Simulation summary

| formula | symmetry | method | result |
|---|---|---|---|
| MgCuBe₄ | #216 | DFT (PBEsol) | unit cell volume (24 atoms) 239.0 Å³ |
| CsInOS | Pmm2 | MACE-MPA-0 (machine-learned potential) | cell volume (4 atoms) 112.8 Å³ |
| YZrIn2 | Fm-3m | hybrid DFT (HSE06) | conventional cell volume (16 atoms) 384.6 Å³ |
| NbOsSb | F-43m | DFT (PBE) | cell volume V (12 atoms) 241.7 Å³; volume per atom 20.14 Å³ |
| Ni2C | P-62m | MACE-MPA-0 (machine-learned potential) | cell volume (Z = 3) 77.02 Å³; volume per atom 8.558 Å³ |
| Al2AsSb | P3m1 | hybrid DFT (HSE06) | unit cell volume 208.4 Å³; number of atoms in the cell 8 |
| KBaSb | #216 | DFT (r2SCAN) | conventional cell volume 560.9 Å³; number of formula units Z 4 |
| TaNbCo2Ge2 | P-4m2 | SevenNet-0 (machine-learned potential) | volume of the conventional unit cell 95.58 Å³; number of atoms in the cell 6 |